DFT results

Crystal  Symmetry  System  Theory  Remark  Result
AlCr2C MAX phase  P63/mmc, hexagonal  Pd in dilute solid solution  r²SCAN  it replaces Al; with a chemical potential of -0.51 eV for the replaced atom  solution energy E_sol (elemental solute reference) -0.14 eV
CuAu2InO6  C2/c  -  r2SCAN + SOC  The undoped crystal's own electrons and holes change the coefficient by 10 μV/K or more up to 10¹⁹ per cm³ at 600 K and up to 10²⁰ at 900 K, and the second set's often at heavier doping and lower temperature too. Those values, of which some even have their sign reversed, hang on the gap, and on giving electrons and holes the same relaxation time. r2SCAN usually makes a gap too narrow. HSE06 gives these bands a gap of 1.81 eV; The holes are so heavy that they may hop rather than move in bands, which the calculation assumes  undoped thermopower S at 600 K with relaxation time inversely proportional to the DOS -444 uV/K; undoped thermopower S at 900 K with relaxation time inversely proportional to the DOS -269 uV/K